| Crystal | Space group | Case | Theory | Remark | Result |
|---|---|---|---|---|---|
| TlSe-type GaInSe2 | - | 0.5 GPa | HISS+SOC | - | atomic volume 25.5 Å³/atom |
| Y4Cu3O4S4 | I-42m | - | DFT (r2SCAN) | - | net magnetic moment μ 0.00 μ_B/atom |
| interface of Al0.25Ga0.75Sb with In0.1875Ga0.8125Sb, coherently strained to (110)-oriented GaSb | - | - | HSE06+SOC | - | CBO (second layer − the first layer) -0.246 eV; VBO (first layer − the second layer) -0.188 eV; calculated bandgap of the first layer 0.886 eV; calculated bandgap of the second layer 0.452 eV |
| Sn2ZnO5(110) slab | Cmcm | terminated by 2 O, with O beneath, from the bulk band edges | hybrid DFT (HSE06) | - | E_vac − E_CBM 4.71 eV |
| amorphous HfO2/crystalline NbTi interface, with 7 O/nm² at the interface | - | - | DFT (r2SCAN) | a learned potential made the glass | work function of the separated electrode 4.347 eV; W_sep (unrelaxed) 2.531 J/m² |
| wurtzite MgSe | P6_3mc | -2.25% strain along the [11-20] axis, no transverse cell relaxation | hybrid DFT (HSE06) | - | mean nearest-neighbour (NN) spacing 2.551 angstrom; minimum distance from Se to its nearest neighbors 2.551 angstrom; longest Se bond length in the first coordination shell 2.564 angstrom |
| CsNb6S8 | P-3 | - | DFT (r2SCAN) | - | Nb quadrupolar coupling constant C_Q (absolute value) 30.1 MHz; highest ν_NQR(Nb) 4.87 MHz |
| Fr4SeCl2 | Cmmm | - | DFT (r2SCAN) | - | ρ 4.56 g/cc; E_compound − E_competing phases 66 meV atom⁻¹ |
| RhNiCoNb | Pmmm | - | DFT (r2SCAN) | - | density of electronic states at ε_F 0.31 per eV per atom |
| KCu2SbSe4 | I-42m | - | hybrid DFT (HSE06) | - | atomic volume 26.8 Å³/atom |
| ZnMg5N4 | Pmmn | - | DFT (r2SCAN) | - | hole mass along the a-axis 0.44 m_0; hole effective mass along b 5.8 m_0; effective hole mass along the crystallographic c axis 16 m_0 |
| Pt5GaP | P4/mmm | - | DFT (r2SCAN) | - | per-atom electron population of the occupied P(3p) states 3.5; centre of gravity of the occupied P 3p states with respect to the Fermi energy -6.52 eV |
| Ta3Mo | P21/m | - | DFT (r2SCAN) | - | absorptive part of the interband relative permittivity at 3 eV 19; absorptive part of the interband relative permittivity at 5 eV 17 |
| Ba2SiAs4 | I-42d | temperature: 300, bands: hse06, carriers: electrons, doping: 19 | perturbation theory (r2SCAN) | - | electronic relative permittivity ε_el provided to AMSET 10.2 |
| W3Te4S2 | P1 | - | rVV10 | - | direction-averaged hole mass m_h (harmonic mean) 1.141 m_0; shear modulus (VRH average) 24.21 GPa; E_VRH 60.95 GPa; highest zone-center phonon frequency of the computed cell 357.3 cm^-1; excess enthalpy over a mechanical mixture of R3m WS2 and R3m WTe2 16.84 meV atom⁻¹; Poisson's ratio (Voigt–Reuss–Hill average) 0.259 |
| NiP2O6 | C2/c | - | r2SCAN+U | - | 1D u_rms(Ni) at 298 K 0.072 angstrom; 1D u_rms(P) at 298 K 0.070 angstrom; 1D u_rms(O) at 298 K 0.097 angstrom |